{"compound": "Ni6Zn5Al", "space_group": "P2/m, no. 10", "method": "r2SCAN", "width of the hyperbolic frequency range [eV]": 0.00, "mean imaginary part of the interband dielectric function from 800 to 2500 nm": 20}
{"compound": "Na2NiCl2F2", "space_group": "C2/m, no. 12", "method": "r²SCAN+U", "valence band effective density of states Nv at room temperature [per cm³]": 7.5e+19, "valence-band separation Ev1 − Ev2 within the VBM spin channel [eV]": 0.10, "E_VBM − E_VBM(opposite spin) [eV]": 0.33}
{"compound": "Rb2PbW3O12", "space_group": "R-3m", "method": "r2SCAN", "average electron effective mass [m_e]": 2.40}
{"compound": "KTlZn2P2", "space_group": "P-3m1, no. 164", "method": "r2SCAN", "lattice parameter a [Å]": 4.037, "c lattice constant [Å]": 10.18, "theoretical density [g/cc]": 5.041, "average nearest-neighbor distance [Å]": 2.694}
{"compound": "Fe5Al4Si", "space_group": "P4/mmm, no. 123", "method": "r2SCAN", "shear elastic modulus [GPa]": 100, "Young's modulus [GPa]": 249}
{"compound": "thulium oxyiodide", "space_group": "P4/nmm, no. 129", "method": "r²SCAN+rVV10", "shortest Tm–O distance [Å]": 2.20, "shortest Tm–I distance [Å]": 3.31}
{"compound": "Sc4SbTe3", "space_group": "Cmmm, no. 65", "method": "r²SCAN+rVV10", "imaginary dielectric function ε2 (interband only) at 0.5 eV": 22, "imaginary dielectric function ε2 (interband only) at 0.75 eV": 6.5, "imaginary dielectric function ε2 (interband only) at 1 eV": 4.0, "imaginary dielectric function ε2 (interband only) at 1.25 eV": 4.0, "imaginary dielectric function ε2 (interband only) at 1.5 eV": 4.0, "imaginary dielectric function ε2 (interband only) at 2 eV": 5.6}
{"compound": "ZnH2Se2O8", "space_group": "P21/c, no. 14", "system": "electrons in the conduction band", "method": "r²SCAN + SOC", "peak τ-scaled power factor σS²/τ at room temperature [×10¹⁰ W/(m K² s)]": 3.0, "peak τ-scaled power factor σS²/τ at 600 K [×10¹⁰ W/(m K² s)]": 8.3, "peak τ-scaled power factor σS²/τ at 900 K [×10¹⁰ W/(m K² s)]": 15}
{"compound": "BaScSb", "space_group": "I4/mmm, no. 139", "method": "r²SCAN+rVV10", "imaginary dielectric function ε2 (interband only) at 0.5 eV": 19, "imaginary dielectric function ε2 (interband only) at 0.75 eV": 16, "imaginary dielectric function ε2 (interband only) at 1 eV": 11, "imaginary dielectric function ε2 (interband only) at 1.25 eV": 8.1, "imaginary dielectric function ε2 (interband only) at 1.5 eV": 6.4, "imaginary dielectric function ε2 (interband only) at 2 eV": 8.3}
{"compound": "TlCu2O2", "space_group": "Imma, no. 74", "method": "r2SCAN", "phonon contribution to the Helmholtz free energy (T = 50 K) [meV/atom]": 46, "phonon contribution to the Helmholtz free energy (T = 100 K) [meV/atom]": 41, "phonon contribution to the Helmholtz free energy (T = 200 K) [meV/atom]": 22, "phonon contribution to the Helmholtz free energy (T = 298 K) [meV/atom]": -6, "phonon contribution to the Helmholtz free energy (T = 600 K) [meV/atom]": -132, "phonon contribution to the Helmholtz free energy (T = 1000 K) [meV/atom]": -356}
{"compound": "ordered Mg0.5Hg0.5S(11-20) slab", "space_group": "R3m, no. 160", "system": "MgHgS2-terminated, with MgHgS2 beneath", "method": "r2SCAN", "specific surface energy [J m⁻²]": 0.44}
{"compound": "C2/m TaSb2(001) on R-3m B(10-11)", "method": "r²SCAN+rVV10 with HSE06 band edges", "remark": "this method failed a lab check: a barrier's change between two metals on one substrate", "n-SBH [eV]": 1.43, "p-SBH [eV]": 0.63}